First-principles data

Compound & Space group & System & Functional & Result \\
\hline
C15 PrNi$_{2}$ & - & - & r2SCAN & highest phonon frequency 209 cm-1; mean phonon frequency 137 cm-1; Debye temperature of the mean phonon frequency 263 K; widest phonon gap 0 cm-1; zero point energy 25.5 meV/atom; isochoric specific heat at 298 K 0.278 J/(g K) \\
Pb$_{2}$VF$_{8}$ & C2/m, no. 12 & - & r2SCAN+U & sizes of spin moments (with spin-orbit coupling, V) 0.77 μB \\
Ba$_{2}$ZnO$_{3}$ & C2/c, no. 15 & germanium at the oxygen position (site 1 of 4), 1 in 12 & PBEsol & substitution energy 5.76 eV \\
Sn$_{4}$As$_{3}$/6H-SiC (0001) & - & - & r2SCAN & interface energy 1.51 J/m² \\
CsLaSnBr6 & P312 & - & r2SCAN & r2SCAN gap without the coupling 3.36 eV \\
Sc3Si & Pm-3m & on the lattice of Sc3Ga & LDA & density of states within about 0.2 eV of the Fermi level 1.524 states/eV per atom; mean Fermi velocity 2.278 10⁵ m/s \\
Be5Ge2Si3N10 & P-4m2 & temperature: 300 & Boltzmann equation in r2SCAN & mean lattice thermal conductivity in r2SCAN at 300 K 131.3 W/(m K); lattice thermal conductivity in its worst direction at 300 K by the Boltzmann equation in r2SCAN 39.50 W/(m K); ratio of the best direction's lattice thermal conductivity to the worst's at 300 K by the Boltzmann equation in r2SCAN 4.48; mean width of the phonons, as a share of their frequency, at 300 K by the Boltzmann equation in r2SCAN 0.20 % \\
ordered GaSe$_{0.5}$S$_{0.5}$ & R3m, no. 160 & - & PBEsol+D3 & volume 22.3 Å³ per atom \\